When BST 50/50 in No. 99 is calculated with rigid-ion Morse (force field) (remark: doubtful), the unit cell volume (10 atoms) is 124.5 Å³ and the volume per atom is 12.45 Å³.
When Gd2Ni2Sn in No. 65 is calculated with r²SCAN, the unit cell volume (10 atoms) is 205.6 Å³.
We ran r²SCAN on IrPtSi2 in No. 31 and found that its unit cell volume is 116.8 Å³, its number of formula units Z is 2 and its volume per atom is 14.60 Å³.
When TaVMn2Co4 in No. 123 is calculated with r²SCAN, the unit cell volume (Z = 1) is 100.2 Å³.
When TeSe2 in No. 5 is calculated with r2SCAN+rVV10, the unit cell volume (6 atoms) is 172.9 Å³.
We ran r²SCAN on Ti7Ta in No. 38 and found that its unit cell volume (16 atoms) is 278.4 Å³ and its volume per atom is 17.40 Å³.
When Rb(H2SeO3)(HSeO3) in No. 19 is calculated with HSEsol, the unit cell volume (48 atoms) is 652.8 Å³ and the volume per atom is 13.60 Å³.
We ran LDA on Ba2ScHfO6 in No. 225 and found that its unit cell volume (40 atoms) is 557.4 Å³ and its volume per atom is 13.93 Å³.
When lanthanum diphosphide in No. 14 is calculated with r²SCAN, the unit cell volume is 276.1 Å³ and the number of atoms in the cell is 12.
We ran GFN1-xTB (tight binding) on GaAl2As3 in P3m1 and found that its unit cell volume (Z = 1) is 134.6 Å³.
We ran HSEsol on BaTe4O9 in C2/c and found that its unit cell volume (Z = 8) is 1850 Å³ and its volume per atom is 16.52 Å³.
When Zr2SnO5 in No. 14 is calculated with r²SCAN, the unit cell volume (32 atoms) is 427.5 Å³.
We ran r²SCAN on Cs2PbZnBr6 in No. 25 and found that its unit cell volume is 370.5 Å³, its number of atoms in the cell is 10 and its volume per atom is 37.05 Å³.
We ran GGA-PBEsol on Ti3SiO8 in No. 115 and found that its unit cell volume is 267.9 Å³, its number of atoms in the cell is 12 and its volume per atom is 22.33 Å³.
We ran GFN1-xTB (tight binding) on SnSi4C3Ge2 in No. 160 and found that its unit cell volume (hexagonal axes) is 477.1 Å³ and its number of atoms in the cell is 30.
When CaMn5Cl12 in No. 12 is calculated with r2SCAN+U+rVV10, the unit cell volume (Z = 2) is 847.8 Å³ and the volume per atom is 23.55 Å³.
When Ni2PBr in No. 187 is calculated with rev-vdW-DF2, the unit cell volume (12 atoms) is 220.3 Å³.
When Al2PSb in R-3m is calculated with GGA-PBEsol, the unit cell volume (hexagonal axes) is 234.8 Å³ and the number of formula units Z is 3.
When ordered Cs0.2Rb0.8F in No. 12 is calculated with r²SCAN, the unit cell volume is 466.2 Å³, the number of atoms in the cell is 20 and the volume per atom is 23.31 Å³.
We ran r²SCAN on ScCuZn2 in No. 63 and found that its unit cell volume is 248.6 Å³ and its number of formula units Z is 4.
We ran GGA-PBEsol on InGa2P3 in No. 44 and found that its unit cell volume is 260.6 Å³ and its number of atoms in the cell is 12.
We ran PET-OMat-S (machine-learned potential) on AgSe in No. 225 and found that its unit cell volume is 168.2 Å³ and its number of atoms in the cell is 8.
We ran r2SCAN+rVV10 on IGZO in No. 10 and found that its unit cell volume is 161.8 Å³, its number of formula units Z is 2 and its volume per atom is 11.56 Å³.
We ran r2SCAN+rVV10 on Cs3NaCe3Te8 in R-3m and found that its unit cell volume (hexagonal axes) is 1899 Å³, its number of atoms in the cell is 45 and its volume per atom is 42.21 Å³.
We ran r²SCAN on RuMo2SiN2 in No. 99 and found that its unit cell volume (6 atoms) is 68.59 Å³.
We ran r²SCAN on SrNdMgTaO6 in Pc and found that its unit cell volume (Z = 2) is 250.4 Å³.
When Ir2ZnGa in No. 65 is calculated with HSE, the unit cell volume is 109.1 Å³ and the number of atoms in the cell is 8.
When CsKSe in P4/nmm is calculated with MS-B86bl, the unit cell volume is 260.4 Å³ and the number of formula units Z is 2.
When PrBC in No. 107 is calculated with PET-OMat-S (machine-learned potential), the unit cell volume is 107.0 Å³, the number of formula units Z is 2 and the volume per atom is 17.83 Å³.
We ran BEEF-vdW on L12 trinickel silicide and found that its unit cell volume (Z = 1) is 43.72 Å³.
We ran HSE on TaNbTe2 in No. 189 and found that its unit cell volume is 252.3 Å³, its number of formula units Z is 3 and its volume per atom is 21.03 Å³.
We ran HSEsol on thortveitite-type Mn2P2O7 in C2/m and found that its unit cell volume (Z = 2) is 247.3 Å³ and its volume per atom is 11.24 Å³.